At the DFT (PBEsol) level, La2Y2PtCu3 (Cm, #8) shows a volume of the unit cell (Z = 4) of 718.9 Å³. According to PET-OMAD-S (machine-learned potential), Sn2N2S (P63/mmc, #194) has a unit-cell volume of 148.7 Å³, a number of formula units Z of 2 and a volume per atom of 14.87 Å³. At the DFT (r2SCAN) level, NiPtGeSi (Pmn21, #31) shows a volume of the conventional unit cell of 114.4 Å³ and a number of formula units Z of 2. According to r²SCAN+rVV10, HfS3 (P21/m) has a conventional cell volume (8 atoms) of 162.6 Å³. According to r²SCAN+U, SrCdMn2F8 (Cmmm, #65) has a unit cell volume of 363.4 Å³ and a number of atoms in the cell of 24. At the r²SCAN+rVV10 level, ThOsO4F4 (F-43m, #216) shows a unit-cell volume (Z = 4) of 1150 Å³. According to DFT (r2SCAN), Mg2ScSn3 (Cmmm, #65) has a unit cell volume (Z = 2) of 275.1 Å³. At the PET-MAD-S 1.6 (machine-learned potential) level, AuCu2Ag (Pmmm, #47) shows a unit cell volume of 58.12 Å³ and a number of atoms in the cell of 4. At the DFT (r2SCAN) level, Ta2SnC (P63/mmc, #194) shows a unit cell volume of 125.4 Å³ and a number of formula units Z of 2. According to DFT (r2SCAN), Co2Si3Te3 (R-3, #148) has a conventional cell volume (hexagonal axes, 96 atoms) of 1869 Å³. At the DFT (r2SCAN) level, BaCa3O4 (Pm-3m, #221) shows a volume of the unit cell of 128.6 Å³ and a number of formula units Z of 1. At the PET-OMat-S (machine-learned potential) level, Ca2Fe3CoSi4 (C222) shows a cell volume V (Z = 2) of 306.5 Å³. At the DFT (LDA) level, Li3VO4 (C2/m, #12) shows a unit-cell volume (16 atoms) of 127.9 Å³ and a volume per atom of 7.994 Å³. According to WC, Zr6AlSiC4 (P-6m2, #187) has a volume of the conventional unit cell (12 atoms) of 184.0 Å³. According to HISS, BaRh2Zn (C2/m, #12) has a cell volume V of 186.8 Å³ and a number of atoms in the cell of 8. At the r²SCAN+rVV10 level, IrO(NO3)2 (P21/m, #11) shows a cell volume of 257.8 Å³ and a number of formula units Z of 2. According to DFT (r2SCAN), Hf2RhNiCu2Al2 (P-4m2, #115) has a cell volume (8 atoms) of 117.3 Å³. At the vdW-DF3-opt1 level, BaSrAlNbO6 (F-43m) shows a volume of the conventional unit cell (40 atoms) of 488.3 Å³ and a volume per atom of 12.21 Å³. At the DFT (LDA) level, WSSe (R3m, #160) shows a unit cell volume (hexagonal axes) of 163.3 Å³, a number of formula units Z of 3 and a volume per atom of 18.14 Å³. According to r²SCAN+rVV10, LaZnSbTe (P-3m1, #164) has a volume of the conventional unit cell of 256.5 Å³, a number of formula units Z of 2 and a volume per atom of 32.06 Å³. According to DFT (PBEsol), Cd5Se4Te (R3m) has a unit-cell volume (hexagonal axes) of 881.3 Å³ and a number of formula units Z of 3. According to MACE-MPA-0 (machine-learned potential), CsLiCdF4 (P4/mmm, #123) has a unit cell volume (7 atoms) of 151.4 Å³. At the DFT (r2SCAN) level, Hf5NbC6 (C2/m, #12) shows a volume of the conventional unit cell of 294.0 Å³, a number of atoms in the cell of 24 and a volume per atom of 12.25 Å³. At the PET-MAD-S 1.6 (machine-learned potential) level, HfPbGe2O8 (Pmmm) shows a volume of the conventional unit cell of 135.1 Å³ and a number of formula units Z of 1. According to PET-MAD-S 1.6 (machine-learned potential), Cs2NaInI4 (P2/m, #10) has a volume of the unit cell (8 atoms) of 371.7 Å³. According to DFT (PBEsol), Cs2PtBi2 (Cmcm, #63) has a cell volume (20 atoms) of 792.5 Å³ and a volume per atom of 39.63 Å³. According to DFT (r2SCAN), YCuS2 (Pnma, #62) has a unit-cell volume (Z = 4) of 331.5 Å³ and a volume per atom of 20.72 Å³. According to DFT (r2SCAN), W3MnIr4 (P2/m, #10) has a unit cell volume of 467.2 Å³, a number of formula units Z of 4 and a volume per atom of 14.60 Å³. At the r²SCAN+U level, BaCoSiO4 (Cc, #9) shows a conventional cell volume of 421.4 Å³, a number of atoms in the cell of 28 and a volume per atom of 15.05 Å³. At the DFT (PBEsol) level, PbGe3Se2Te2 (Cm, #8) shows a conventional cell volume (Z = 2) of 412.3 Å³ and a volume per atom of 25.77 Å³. At the DFT (r2SCAN) level, MgHg2Zn2Te5 (C2221) shows a unit cell volume (40 atoms) of 1291 Å³. According to DFT (LDA), CaSrO2 (P4/mmm, #123) has a volume of the conventional unit cell of 65.87 Å³, a number of formula units Z of 1 and a volume per atom of 16.47 Å³.